Simulation summary

PET-MAD-S 1.6 (machine-learned potential) predicts that monoclinic ordered Mg$_{0.8}$Hg$_{0.2}$O [C2/m] has a unit cell volume (20 atoms) of 208.8 Å³.
SevenNet-l3i5 (machine-learned potential) predicts that orthorhombic InZnZr$_4$C$_2$ [Amm2] has a volume of the unit cell of 286.4 Å³ and a number of atoms in the cell of 16.
DFT (PBEsol) predicts that tetragonal Al$_4$GaIr [I4$_1$/amd] has a volume of the conventional unit cell of 417.6 Å³ and a number of formula units Z of 4.
DFT (PBEsol) gives trigonal V$_2$ScK$_3$O$_8$ [P$\bar{3}$m1] a unit cell volume of 211.3 Å³ and a number of formula units Z of 1.
HSE06 hybrid DFT gives orthorhombic WBi$_2$O$_6$ [Aea2] a unit cell volume of 508.1 Å³ and a number of formula units Z of 4.
r2SCAN meta-GGA predicts that Sr2CuO2Br2 [I4/mmm] has a unit cell volume of 284.5 Å³ and a number of atoms in the cell of 14.
r2SCAN+U gives triclinic Ti$_3$Mn$_5$Ca$_7$SrO$_{23}$ [P1] a unit cell volume (Z = 1) of 438.0 Å³.
DFT (PBEsol) predicts that orthorhombic ZnZr$_2$O [Cmcm] has a volume of the unit cell of 240.3 Å³ and a number of formula units Z of 4.
r2SCAN meta-GGA predicts that tetragonal Al$_4$MnGd$_2$Si$_2$ [I4/mmm] has a unit cell volume of 337.5 Å³, a number of atoms in the cell of 18 and a volume per atom of 18.75 Å³.
DFT (PBE) predicts that Cs3Mg2Cl7 [I4/mmm] has a unit-cell volume (24 atoms) of 726.5 Å³.
r2SCAN meta-GGA gives K3IrCl6 [P21/c] a conventional cell volume of 555.6 Å³ and a number of atoms in the cell of 20.
DFT-LDA gives Ag2ZnSnTe4 [I-4] a cell volume (Z = 2) of 489.6 Å³ and a volume per atom of 30.60 Å³.
r2SCAN meta-GGA predicts that tetragonal TcInSr$_2$O$_6$ [P4/m] has a unit cell volume (Z = 1) of 131.4 Å³ and a volume per atom of 13.14 Å³.
HSE06 hybrid DFT gives orthorhombic Ca$_3$SbP [Pnma] a cell volume (Z = 4) of 615.4 Å³.
r2SCAN+rVV10 predicts that CuGe2SiSbTe [P3m1] has a unit-cell volume (Z = 1) of 148.7 Å³.
DFT (PBEsol) predicts that tetragonal Ga$_4$PAsSb$_2$ [I$\bar{4}$] has a unit cell volume (16 atoms) of 394.4 Å³ and a volume per atom of 24.65 Å³.
r2SCAN meta-GGA gives orthorhombic Cu$_5$Ge [Cmmm] a unit cell volume (12 atoms) of 144.4 Å³.
HISS predicts that rhombohedral Mo$_2$Ta$_3$ [R$\bar{3}$m] has a unit cell volume (hexagonal axes, Z = 3) of 252.1 Å³.
r2SCAN meta-GGA gives monoclinic Pt$_5$Se$_4$ [P2$_1$/c] a cell volume V of 337.7 Å³, a number of formula units Z of 2 and a volume per atom of 18.76 Å³.
r2SCAN meta-GGA gives CeZn3 [Pnma] a volume of the unit cell of 308.3 Å³ and a number of formula units Z of 4.
r2SCAN meta-GGA predicts that LiV2WO6 [R3] has a volume of the conventional unit cell (hexagonal axes) of 305.1 Å³ and a number of atoms in the cell of 30.
PET-OMAD-S (machine-learned potential) gives rhombohedral Lu$_5$C [R$\bar{3}$m] a volume of the conventional unit cell (hexagonal axes) of 423.2 Å³, a number of atoms in the cell of 18 and a volume per atom of 23.51 Å³.
HSE06 hybrid DFT predicts that orthorhombic Na$_2$Ba$_2$SeSF$_2$ [Imma] has a cell volume V of 752.0 Å³ and a number of formula units Z of 4.
CHGNet 0.3.0 (machine-learned potential) gives orthorhombic Ga$_5$Ru$_2$Sr [Immm] (remark: doubtful: it relaxed to a cell whose proportions differ from the given one's by over 8%) a volume of the conventional unit cell of 309.2 Å³, a number of formula units Z of 2 and a volume per atom of 19.32 Å³.
DFT (PBEsol) gives WTiSi3C5 [P3m1] a volume of the unit cell of 113.4 Å³ and a number of formula units Z of 1.
r2SCAN meta-GGA gives BeRh2O4 [Pnma] a volume of the unit cell of 270.8 Å³ and a number of atoms in the cell of 28.
Stillinger-Weber (force field) predicts that trigonal Zn$_2$CdTe$_3$ [P3m1] has a cell volume of 180.8 Å³ and a number of formula units Z of 1.
HSE06 hybrid DFT predicts that HgMg2SSe2 [P3m1] has a unit cell volume of 156.5 Å³, a number of formula units Z of 1 and a volume per atom of 26.09 Å³.
r2SCAN meta-GGA predicts that PbSeO4 [P21/c] has a volume of the conventional unit cell (Z = 4) of 362.1 Å³.
r2SCAN+rVV10 gives Ag2ZrBr6 [R-3] a unit cell volume (hexagonal axes, 27 atoms) of 764.4 Å³.
DFT (PBEsol) gives tetragonal ordered Ti$_{0.25}$Hf$_{0.75}$ [P4/mmm] a conventional cell volume (4 atoms) of 80.72 Å³.
rev-vdW-DF2 predicts that GaB5N6 [P-62m] has a cell volume V (Z = 1) of 115.7 Å³.